Simulation summary

When CaSc2Au3 (P4/mmm) is calculated with r2SCAN, the optical absorption per unit volume of a small spherical particle in water between 400 and 700 nm is 29 μm²/μm³ and the optical absorption per unit volume of a small spherical particle in water between 700 and 1350 nm is 6.9 μm²/μm³.

When Ca2Rh2Bi (C2/c) is calculated with r2SCAN, the optical absorption per unit volume of a small spherical particle in water between 400 and 700 nm is 19 μm²/μm³ and the optical absorption per unit volume of a small spherical particle in water between 700 and 1350 nm is 5.1 μm²/μm³.

When CaSc2Pd4Ga (R-3m) is calculated with r2SCAN, the optical absorption per unit volume of a small spherical particle in water between 400 and 700 nm is 25 μm²/μm³ and the optical absorption per unit volume of a small spherical particle in water between 700 and 1350 nm is 7.5 μm²/μm³.

We ran r2SCAN on monoclinic Ru2Y3Si4 (C2/m, no. 12) and found that its optical absorption per unit volume of a small spherical particle in water between 400 and 700 nm is 15 μm²/μm³ and its optical absorption per unit volume of a small spherical particle in water between 700 and 1350 nm is 6.6 μm²/μm³.

When tetragonal AlGaCa6 (I4/mmm, no. 139) is calculated with r2SCAN, the optical absorption per unit volume of a small spherical particle in water between 400 and 700 nm is 49 μm²/μm³ and the optical absorption per unit volume of a small spherical particle in water between 700 and 1350 nm is 5.3 μm²/μm³.

When cubic InCuScY (F-43m, no. 216) is calculated with r2SCAN, the optical absorption per unit volume of a small spherical particle in water between 400 and 700 nm is 17 μm²/μm³ and the optical absorption per unit volume of a small spherical particle in water between 700 and 1350 nm is 6.6 μm²/μm³.

When RuAgAs (P4/nmm) is calculated with r2SCAN, the optical absorption per unit volume of a small spherical particle in water between 400 and 700 nm is 14 μm²/μm³ and the optical absorption per unit volume of a small spherical particle in water between 700 and 1350 nm is 3.1 μm²/μm³.

When orthorhombic Ir5Hf3 (Cmmm, no. 65) is calculated with r2SCAN, the optical absorption per unit volume of a small spherical particle in water between 400 and 700 nm is 10 μm²/μm³ and the optical absorption per unit volume of a small spherical particle in water between 700 and 1350 nm is 4.2 μm²/μm³.

We ran r2SCAN on tetragonal InRh2Mg (P4/mmm, no. 123) and found that its optical absorption per unit volume of a small spherical particle in water between 400 and 700 nm is 20 μm²/μm³ and its optical absorption per unit volume of a small spherical particle in water between 700 and 1350 nm is 7.0 μm²/μm³.

When cubic InZnNiTi (F-43m, no. 216) is calculated with r2SCAN, the optical absorption per unit volume of a small spherical particle in water between 400 and 700 nm is 11 μm²/μm³ and the optical absorption per unit volume of a small spherical particle in water between 700 and 1350 nm is 5.9 μm²/μm³.

When cubic Ni2Ta4C (Fd-3m, no. 227) is calculated with r2SCAN, the optical absorption per unit volume of a small spherical particle in water between 400 and 700 nm is 11 μm²/μm³ and the optical absorption per unit volume of a small spherical particle in water between 700 and 1350 nm is 4.8 μm²/μm³.

When Ba2PtAg3In4 (P-4m2) is calculated with r2SCAN, the optical absorption per unit volume of a small spherical particle in water between 400 and 700 nm is 31 μm²/μm³ and the optical absorption per unit volume of a small spherical particle in water between 700 and 1350 nm is 4.7 μm²/μm³.

We ran r2SCAN on tetragonal Ni4MgSi2 (I4/mcm, no. 140) and found that its optical absorption per unit volume of a small spherical particle in water between 400 and 700 nm is 23 μm²/μm³ and its optical absorption per unit volume of a small spherical particle in water between 700 and 1350 nm is 6.5 μm²/μm³.

When orthorhombic Ag2Yb (Imma, no. 74) is calculated with r2SCAN, the optical absorption per unit volume of a small spherical particle in water between 400 and 700 nm is 25 μm²/μm³ and the optical absorption per unit volume of a small spherical particle in water between 700 and 1350 nm is 4.9 μm²/μm³.

We ran r2SCAN on Mg3Ag5 (P4/mmm) and found that its optical absorption per unit volume of a small spherical particle in water between 400 and 700 nm is 22 μm²/μm³ and its optical absorption per unit volume of a small spherical particle in water between 700 and 1350 nm is 1.2 μm²/μm³.

We ran r2SCAN on rhombohedral ZnAg2Ca4 (R-3m, no. 166) and found that its optical absorption per unit volume of a small spherical particle in water between 400 and 700 nm is 49 μm²/μm³ and its optical absorption per unit volume of a small spherical particle in water between 700 and 1350 nm is 4.2 μm²/μm³.

When monoclinic Ga5Au2Mg4 (P2/m, no. 10) is calculated with r2SCAN, the optical absorption per unit volume of a small spherical particle in water between 400 and 700 nm is 10 μm²/μm³ and the optical absorption per unit volume of a small spherical particle in water between 700 and 1350 nm is 1.6 μm²/μm³.

When LaRh2Al2 (I4/mmm) is calculated with r2SCAN, the optical absorption per unit volume of a small spherical particle in water between 400 and 700 nm is 19 μm²/μm³ and the optical absorption per unit volume of a small spherical particle in water between 700 and 1350 nm is 5.5 μm²/μm³.

We ran r2SCAN on orthorhombic In2Pd3Hf (Cmmm, no. 65) and found that its optical absorption per unit volume of a small spherical particle in water between 400 and 700 nm is 18 μm²/μm³ and its optical absorption per unit volume of a small spherical particle in water between 700 and 1350 nm is 6.1 μm²/μm³.

When trigonal Zn8Ca3Sr (P3m1, no. 156) is calculated with r2SCAN, the optical absorption per unit volume of a small spherical particle in water between 400 and 700 nm is 20 μm²/μm³ and the optical absorption per unit volume of a small spherical particle in water between 700 and 1350 nm is 4.1 μm²/μm³.

When tetragonal Pt3Sr2GeSi4 (P-4m2, no. 115) is calculated with r2SCAN, the optical absorption per unit volume of a small spherical particle in water between 400 and 700 nm is 23 μm²/μm³ and the optical absorption per unit volume of a small spherical particle in water between 700 and 1350 nm is 5.3 μm²/μm³.

We ran r2SCAN+rVV10 on Ag2PbPdBr8 (P2/m) and found that its optical absorption per unit volume of a small spherical particle in water between 400 and 700 nm is 22 μm²/μm³ and its optical absorption per unit volume of a small spherical particle in water between 700 and 1350 nm is 11 μm²/μm³.

We ran r2SCAN+rVV10 on orthorhombic InZnBa3 (Cmcm, no. 63) and found that its optical absorption per unit volume of a small spherical particle in water between 400 and 700 nm is 36 μm²/μm³ and its optical absorption per unit volume of a small spherical particle in water between 700 and 1350 nm is 7.1 μm²/μm³.

We ran r2SCAN on rhombohedral Co3VHf2 (R-3m, no. 166) and found that its optical absorption per unit volume of a small spherical particle in water between 400 and 700 nm is 9.5 μm²/μm³ and its optical absorption per unit volume of a small spherical particle in water between 700 and 1350 nm is 3.7 μm²/μm³.